Calculated properties

Q: What does r2SCAN+U give for CdNi3O6 (#146)?
A: The E_form is -0.93 eV per atom.